Crystal; Symmetry; Method; Result
Dy2Fe3Ni9As7; P-6; PBE; unit cell volume (21 atoms) 292.1 Å³
Al2P; P-3m1; r2SCAN; "unit cell volume 100.5 Å³; number of formula units Z 2; volume per atom 16.75 Å³"
V5Ge2B; I4/mcm; r2SCAN; "unit cell volume 396.8 Å³; number of atoms in the cell 32; volume per atom 12.40 Å³"
Hf2ZrTiO8; Cmm2; MACE-MPA-0+D3(BJ) (machine-learned potential); "unit cell volume 292.3 Å³; number of formula units Z 2; volume per atom 12.18 Å³"
Sr2TiNbS6; P4/mmm; PW91; unit cell volume (10 atoms) 225.2 Å³
ZrOsGe; P-62m; r2SCAN; unit cell volume (9 atoms) 149.6 Å³
In5N2As2Sb; Cm; r2SCAN; "unit cell volume 467.3 Å³; number of atoms in the cell 20"
Y2MnPt7P3; I-4m2; r2SCAN; unit cell volume (Z = 2) 437.1 Å³